Crystal & Space group & Functional & Result \\
\hline
tetragonal intermetallic Pd$_{2}$Au & I4/mmm & PBEsol & cell volume V 92.00 Å³; number of formula units Z 2; volume per atom 15.33 Å³ \\
γ-trilithium vanadate & - & r²SCAN & cell volume V 343.4 Å³; number of formula units Z 4 \\
hexagonal Lu$_{4}$Ni$_{3}$Si$_{2}$PI & P$\bar{6}$m2 & r²SCAN & cell volume V 209.4 Å³; number of formula units Z 1 \\
orthorhombic cobalt(III) fluoride (CoF$_{3}$) & Cmmm & HSE06 & cell volume V (Z = 2) 110.1 Å³ \\
orthorhombic NdBCS & Cmce & r²SCAN & cell volume V (32 atoms) 477.4 Å³ \\
monoclinic InAl$_{4}$P$_{2}$Sb$_{3}$ & Cm & HSE06 & cell volume V (20 atoms) 525.5 Å³ \\
Ta8V2O7 & I4/mmm & PBE & cell volume V 435.5 Å³; number of formula units Z 2 \\
hexagonal intermetallic Ag$_{3}$Al & P$\bar{6}$m2 & r2SCAN+SOC & cell volume V 66.94 Å³; number of atoms in the cell 4; volume per atom 16.73 Å³ \\
monoclinic Mg$_{2}$Sb$_{2}$O$_{7}$ & C2/m & SevenNet-0 (machine-learned potential) & cell volume V 314.0 Å³; number of atoms in the cell 22 \\
tetragonal intermetallic Ta$_{5}$WCr$_{4}$ & P4/mmm & MACE-MPA-0 (machine-learned potential) & cell volume V (10 atoms) 154.3 Å³ \\
tetragonal ordered Al$_{0.5}$Ga$_{0.5}$Sb & P$\bar{4}$m2 & PET-OMAD-S (machine-learned potential) & cell volume V 115.3 Å³; number of atoms in the cell 4 \\
wurtzite-stannite Ag2ZnGeS4 & - & r²SCAN & cell volume V 343.7 Å³; number of formula units Z 2 \\
orthorhombic dicobalt carbide (Co$_{2}$C) & Pnnm & PET-OMAD-S (machine-learned potential) & cell volume V (6 atoms) 52.59 Å³; volume per atom 8.765 Å³ \\
cubic intermetallic LuIn$_{3}$ & Pm$\bar{3}$m & PBEsol & cell volume V 92.60 Å³; number of formula units Z 1 \\
rhombohedral intermetallic Cs$_{2}$Rb$_{2}$Au$_{7}$Sn$_{2}$ & R3m & r²SCAN & cell volume V (hexagonal axes) 1212 Å³; number of formula units Z 3 \\
rhombohedral CaCdAlAsS$_{2}$ & R3m & r2SCAN+rVV10 & cell volume V (hexagonal axes, Z = 3) 424.3 Å³ \\
AgReO3 & Pn-3 & r²SCAN & cell volume V 786.6 Å³; number of formula units Z 12 \\
SrCa3N2Br2 & Pm & r²SCAN & cell volume V 171.4 Å³; number of atoms in the cell 8 \\
tetragonal calcium magnesium tungsten sulfide (CaMgW$_{2}$S$_{8}$) & I$\bar{4}$ & PBEsol & cell volume V 535.5 Å³; number of formula units Z 2 \\
rhombohedral SiNF & R3m & r2SCAN+rVV10 & cell volume V (hexagonal axes) 101.8 Å³; number of atoms in the cell 9 \\
hexagonal intermetallic YbCu$_{2}$ & P6$_{3}$/mmc & r²SCAN & cell volume V 195.0 Å³; number of atoms in the cell 12 \\
tetragonal intermetallic Zr$_{2}$NbGa & P4/mmm & r²SCAN & cell volume V 78.28 Å³; number of atoms in the cell 4; volume per atom 19.57 Å³ \\
hexagonal lithium strontium phosphide (LiSrP) & P$\bar{6}$m2 & HSE06 & cell volume V 66.96 Å³; number of formula units Z 1 \\
triclinic Cu$_{2}$ZnSnSe$_{3}$S & P1 & HSEsol & cell volume V 174.1 Å³; number of formula units Z 1 \\
orthorhombic MgTe$_{2}$O$_{5}$ & Pbcn & BLYP & cell volume V (Z = 4) 507.5 Å³ \\
hexagonal magnesium platinum zinc germanide (Mg$_{4}$PtZnGe$_{2}$) & P$\bar{6}$m2 & HSE06 & cell volume V 148.0 Å³; number of formula units Z 1 \\
rhombohedral intermetallic Y$_{2}$Cu$_{15}$ & R$\bar{3}$m & r²SCAN & cell volume V (hexagonal axes, Z = 3) 691.6 Å³ \\
Zn2SeTe & P3m1 & PET-OMat-S (machine-learned potential) & cell volume V 106.4 Å³; number of formula units Z 1; volume per atom 26.60 Å³ \\
LiZn2ScO4 & Ama2 & PBEsol & cell volume V 382.7 Å³; number of atoms in the cell 32; volume per atom 11.96 Å³ \\
tetragonal calcium iron germanide (CaFeGe) & P4/nmm & r²SCAN & cell volume V 120.4 Å³; number of atoms in the cell 6 \\
hexagonal cesium rubidium magnesium chloride (CsRbMg$_{2}$Cl$_{6}$) & P$\bar{6}$m2 & PBE & cell volume V 291.5 Å³; number of atoms in the cell 10 \\
trigonal TaMo$_{2}$S$_{5}$Se & P3m1 & HSE06+D3(BJ) & cell volume V 156.3 Å³; number of formula units Z 1; volume per atom 17.36 Å³ \\